Calculated properties

Calculations on Cs$_{2}$SnCl$_{4}$I$_{2}$ (I4/mmm, tetragonal) with DFT-PBEsol yield a unit cell volume (Z = 2) of 628.8 Å³.
With r2SCAN+rVV10, we obtain for RbAgMgS$_{2}$ (Cmme, orthorhombic) a cell volume (Z = 4) of 506.0 Å³.
With r2SCAN+D4, we obtain for beta-calcium nitride a unit cell volume (hexagonal axes) of 538.6 Å³ and a number of formula units Z of 6.
Calculations on SrW$_{4}$Ge (P-6m2, hexagonal) with DFT-r2SCAN yield a cell volume V of 117.0 Å³ and a number of atoms in the cell of 6.
Calculations on La3Co (Pnma) with DFT-PBEsol yield a unit cell volume (Z = 4) of 441.0 Å³.
With DFT-r2SCAN, we obtain for Sr$_{2}$YAgSe$_{4}$ (P2/m, monoclinic) a volume of the conventional unit cell of 218.8 Å³ and a number of formula units Z of 1.
With DFT-PBE, we obtain for GeZrO4 (Pc) a volume of the conventional unit cell (Z = 2) of 130.2 Å³.
Calculations on LaPtCuGa (R3m, rhombohedral) with DFT-HSE06 yield a conventional cell volume (hexagonal axes) of 248.1 Å³ and a number of atoms in the cell of 12.
Calculations on MoMn$_{4}$Al (F-43m, cubic) with DFT-r2SCAN yield a unit-cell volume of 320.4 Å³ and a number of formula units Z of 4.
Calculations on C$_{9}$H$_{16}$N$_{2}$O$_{4}$S (P2$_{1}$, monoclinic) with r2SCAN+rVV10 yield a unit cell volume (64 atoms) of 529.9 Å³.
Calculations on Ir$_{4}$CdAlB$_{4}$ (C2/m, monoclinic) with PET-MAD-S 1.6 (machine-learned potential) yield a volume of the unit cell of 237.7 Å³, a number of formula units Z of 2 and a volume per atom of 11.88 Å³.
With DFT-r2SCAN, we obtain for Sc$_{3}$AlN$_{4}$ (C2/m, monoclinic) a volume of the conventional unit cell of 170.3 Å³ and a number of atoms in the cell of 16.
With optPBE-vdW, we obtain for KRbCrH$_{5}$ (Pmmm, orthorhombic) (remark: not the ground state) a unit cell volume (8 atoms) of 137.3 Å³.
With r2SCAN+rVV10, we obtain for K2Na2Sn3S8 (C2/c) a cell volume V of 1529 Å³ and a number of formula units Z of 4.
Calculations on TiWAl (Cmcm, orthorhombic) with DFT-PBEsol yield a cell volume V (12 atoms) of 184.9 Å³.
With DFT-PBEsol, we obtain for Cs$_{3}$Rb$_{3}$Bi$_{2}$ (P3m1, trigonal) a unit cell volume of 420.8 Å³ and a number of formula units Z of 1.